* Ti3GeN (Cmcm, No. 63): PBEsol+DMFT at 600 K, paramagnetic DMFT mass enhancement 1.18, DMFT Sommerfeld coefficient C_el/T per formula unit 7.1 mJ/(mol K²), DMFT instantaneous local magnetic moment 1.586 μ_B, DMFT persistent local moment 0.08 μ_B, band gap of the paramagnetic state from DMFT 0.0 eV